First-principles data

Compound & Symmetry & Functional & Net moment with spins free to turn [μB per formula unit] \\
\hline
Ru4FeSi & P-6m2, hexagonal & LDA, by a search for non-collinear orders & 0.00 \\
Mn3Si & P63/mmc & r2SCAN, by a search for non-collinear orders & 0.00 \\